- Nb₆Ni₁₆Ge₃As₄ [I4/mmm], Cᵢ: DFT-r2SCAN C–host binding energy for a single guest atom 2.54 eV, partial atomic volume of a single added C atom 0.8 Å3, M_tot(host cell + one C atom) − M_tot(host cell) 0.00 μB